formula	space group	case	functional	remark	result
monoclinic AgCuIn2Se2Te2	C2	electron transport	HSE06 with spin–orbit coupling	-	Seebeck coefficient at 300 K (doping 1e+18 per cm³) -182 μV/K; Seebeck coefficient at 300 K (doping 1e+19 per cm³) -60 μV/K
monoclinic Na2O10Te2U	C2/m	hole-type charge carriers	HSE06 with spin–orbit coupling	The holes are so heavy that they may hop rather than move in bands, which the calculation assumes	Seebeck coefficient at 300 K (doping 1e+18 per cm³) 799 μV/K; Seebeck coefficient at 300 K (doping 1e+19 per cm³) 601 μV/K; Seebeck coefficient at 300 K (doping 1e+20 per cm³) 403 μV/K; Seebeck coefficient at 300 K (doping 1e+21 per cm³) 208 μV/K
monoclinic GeO5Sc2	C2/c	electron transport	HSE06 with spin–orbit coupling	-	Seebeck coefficient at 300 K (doping 1e+18 per cm³) -451 μV/K; Seebeck coefficient at 300 K (doping 1e+19 per cm³) -257 μV/K; Seebeck coefficient at 300 K (doping 1e+20 per cm³) -96 μV/K
half-Heusler BiNiSc	-	hole-type charge carriers	r2SCAN with spin–orbit coupling	The undoped crystal's own electrons and holes change the coefficient by 10 μV/K or more up to 10¹⁸ per cm³ at 300 K, up to 10²⁰ at 600 K and up to 10²⁰ at 900 K, and the second set's often at heavier doping and lower temperature too. Those values, of which some even have their sign reversed, hang on the gap, and on giving electrons and holes the same relaxation time. HSE06 gives these bands a gap of 0.18 eV	Seebeck coefficient at 300 K (doping 1e+18 per cm³) 240 μV/K; Seebeck coefficient at 300 K (doping 1e+19 per cm³) 288 μV/K; Seebeck coefficient at 300 K (doping 1e+20 per cm³) 121 μV/K; Seebeck coefficient at 300 K (doping 1e+21 per cm³) 31 μV/K
CuBSeS	Cc	holes	HSE06 with spin–orbit coupling	-	Seebeck coefficient at 300 K (doping 1e+18 per cm³) 421 μV/K; Seebeck coefficient at 300 K (doping 1e+19 per cm³) 232 μV/K; Seebeck coefficient at 300 K (doping 1e+20 per cm³) 92 μV/K; Seebeck coefficient at 300 K (doping 1e+21 per cm³) 42 μV/K
KAl2(PO4)2F·4H2O	Pba2	electrons	r2SCAN with spin–orbit coupling	-	Seebeck coefficient at 300 K (doping 1e+18 per cm³) -417 μV/K; Seebeck coefficient at 300 K (doping 1e+19 per cm³) -225 μV/K; Seebeck coefficient at 300 K (doping 1e+20 per cm³) -74 μV/K
monoclinic Ca2MgMoO6	P21/c	electron transport	HSE06 with spin–orbit coupling	-	Seebeck coefficient at 300 K (doping 1e+18 per cm³) -592 μV/K; Seebeck coefficient at 300 K (doping 1e+19 per cm³) -396 μV/K; Seebeck coefficient at 300 K (doping 1e+20 per cm³) -224 μV/K; Seebeck coefficient at 300 K (doping 1e+21 per cm³) -113 μV/K
K2Mg(CO3)2·4H2O	P21/c	electrons	r2SCAN with spin–orbit coupling	-	Seebeck coefficient at 300 K (doping 1e+18 per cm³) -426 μV/K; Seebeck coefficient at 300 K (doping 1e+19 per cm³) -233 μV/K; Seebeck coefficient at 300 K (doping 1e+20 per cm³) -81 μV/K
trigonal Cd2Sb2Sr	P-3m1	electron transport	HSE06 with spin–orbit coupling	-	Seebeck coefficient at 300 K (doping 1e+18 per cm³) -363 μV/K; Seebeck coefficient at 300 K (doping 1e+19 per cm³) -179 μV/K; Seebeck coefficient at 300 K (doping 1e+20 per cm³) -40 μV/K
trigonal F6MgSnZn	P312	hole-type charge carriers	HSE06 with spin–orbit coupling	-	Seebeck coefficient at 300 K (doping 1e+18 per cm³) 575 μV/K; Seebeck coefficient at 300 K (doping 1e+19 per cm³) 378 μV/K; Seebeck coefficient at 300 K (doping 1e+20 per cm³) 191 μV/K; Seebeck coefficient at 300 K (doping 1e+21 per cm³) 63 μV/K
tetragonal Bi2BrHoO4	P4/mmm	hole-type charge carriers	DFT-HSE06	-	Seebeck coefficient at 300 K (doping 1e+18 per cm³) 557 μV/K; Seebeck coefficient at 300 K (doping 1e+19 per cm³) 360 μV/K; Seebeck coefficient at 300 K (doping 1e+20 per cm³) 176 μV/K; Seebeck coefficient at 300 K (doping 1e+21 per cm³) 66 μV/K
trigonal H3ISr2	P-3m1	hole-type charge carriers	HSE06 with spin–orbit coupling	-	Seebeck coefficient at 300 K (doping 1e+18 per cm³) 437 μV/K; Seebeck coefficient at 300 K (doping 1e+19 per cm³) 247 μV/K; Seebeck coefficient at 300 K (doping 1e+20 per cm³) 92 μV/K
Pt2In2O7	Fd-3m	electrons	HSE06 with spin–orbit coupling	-	Seebeck coefficient at 300 K (doping 1e+18 per cm³) -377 μV/K; Seebeck coefficient at 300 K (doping 1e+19 per cm³) -182 μV/K
monoclinic ThSe3 (thorium triselenide)	P21/m	hole-type charge carriers	HSE06 with spin–orbit coupling	-	Seebeck coefficient at 300 K (doping 1e+18 per cm³) 680 μV/K; Seebeck coefficient at 300 K (doping 1e+19 per cm³) 482 μV/K; Seebeck coefficient at 300 K (doping 1e+20 per cm³) 284 μV/K; Seebeck coefficient at 300 K (doping 1e+21 per cm³) 94 μV/K
monoclinic Cu2In2SSe3	C2	electron transport	r2SCAN with spin–orbit coupling	The undoped crystal's own electrons and holes change the coefficient by 10 μV/K or more up to 10¹⁸ per cm³ at 600 K and up to 10¹⁹ at 900 K, and the second set's often at heavier doping and lower temperature too. Those values hang on the gap, and on giving electrons and holes the same relaxation time. r2SCAN usually makes a gap too narrow. HSE06 gives these bands a gap of 0.85 eV	Seebeck coefficient at 300 K (doping 1e+18 per cm³) -130 μV/K; Seebeck coefficient at 300 K (doping 1e+19 per cm³) -51 μV/K
YCd4O(BO3)3	Cm	holes	HSE06 with spin–orbit coupling	-	Seebeck coefficient at 300 K (doping 1e+18 per cm³) 656 μV/K; Seebeck coefficient at 300 K (doping 1e+19 per cm³) 458 μV/K; Seebeck coefficient at 300 K (doping 1e+20 per cm³) 264 μV/K; Seebeck coefficient at 300 K (doping 1e+21 per cm³) 96 μV/K
tetragonal Cs2HgO2	I4/mmm	electron transport	HSE06 with spin–orbit coupling	-	Seebeck coefficient at 300 K (doping 1e+18 per cm³) -622 μV/K; Seebeck coefficient at 300 K (doping 1e+19 per cm³) -424 μV/K; Seebeck coefficient at 300 K (doping 1e+20 per cm³) -234 μV/K; Seebeck coefficient at 300 K (doping 1e+21 per cm³) -95 μV/K
ScPS4	P-1	electrons	r2SCAN with spin–orbit coupling	-	Seebeck coefficient at 300 K (doping 1e+18 per cm³) -585 μV/K; Seebeck coefficient at 300 K (doping 1e+19 per cm³) -387 μV/K; Seebeck coefficient at 300 K (doping 1e+20 per cm³) -197 μV/K; Seebeck coefficient at 300 K (doping 1e+21 per cm³) -47 μV/K
orthorhombic Ag2GeTe3	Cmc21	hole-type charge carriers	HSE06 with spin–orbit coupling	-	Seebeck coefficient at 300 K (doping 1e+18 per cm³) 381 μV/K; Seebeck coefficient at 300 K (doping 1e+19 per cm³) 200 μV/K; Seebeck coefficient at 300 K (doping 1e+20 per cm³) 88 μV/K; Seebeck coefficient at 300 K (doping 1e+21 per cm³) 36 μV/K
rhombohedral CaSrTe2	R-3m	electron transport	r2SCAN with spin–orbit coupling	-	Seebeck coefficient at 300 K (doping 1e+18 per cm³) -484 μV/K; Seebeck coefficient at 300 K (doping 1e+19 per cm³) -289 μV/K; Seebeck coefficient at 300 K (doping 1e+20 per cm³) -117 μV/K; Seebeck coefficient at 300 K (doping 1e+21 per cm³) -29 μV/K
monoclinic Al2CaO6Si	Cc	electron transport	r2SCAN with spin–orbit coupling	-	Seebeck coefficient at 300 K (doping 1e+18 per cm³) -390 μV/K; Seebeck coefficient at 300 K (doping 1e+19 per cm³) -201 μV/K; Seebeck coefficient at 300 K (doping 1e+20 per cm³) -62 μV/K
tetragonal Cu2La2O2SeTe	P4mm	electron transport	r2SCAN with spin–orbit coupling	-	Seebeck coefficient at 300 K (doping 1e+18 per cm³) -452 μV/K; Seebeck coefficient at 300 K (doping 1e+19 per cm³) -259 μV/K; Seebeck coefficient at 300 K (doping 1e+20 per cm³) -98 μV/K; Seebeck coefficient at 300 K (doping 1e+21 per cm³) -45 μV/K
famatinite-type Cu3SbSe4	-	hole-type charge carriers	HSE06 with spin–orbit coupling	-	Seebeck coefficient at 300 K (doping 1e+18 per cm³) -9 μV/K; Seebeck coefficient at 300 K (doping 1e+19 per cm³) -4 μV/K; Seebeck coefficient at 300 K (doping 1e+20 per cm³) 48 μV/K; Seebeck coefficient at 300 K (doping 1e+21 per cm³) 47 μV/K
orthorhombic Cu2MgS2Se2Si	Fmm2	electron transport	HSE06 with spin–orbit coupling	-	Seebeck coefficient at 300 K (doping 1e+18 per cm³) -311 μV/K; Seebeck coefficient at 300 K (doping 1e+19 per cm³) -134 μV/K; Seebeck coefficient at 300 K (doping 1e+20 per cm³) -37 μV/K